First-principles data

Task: estimate the Stillinger-Weber (force field) result for Hg5Se2Te3 (I-4m2).
Answer: volume of the conventional unit cell 628.0 Å³ and number of formula units Z 2